formula & symmetry & functional & isochoric specific heat at 298 K [J/(g K)] \\
\hline
Zn$_5$Se$_4$S & R3m & DFT (r2SCAN) & 0.347 \\
CoSiF$_6$ & R$\bar{3}$ & r²SCAN+U & 0.744 \\
A-type La$_2$O$_3$ & - & DFT (r2SCAN) & 0.331 \\
elpasolite Cs$_2$KCrF$_6$ & - & r²SCAN+U & 0.469 \\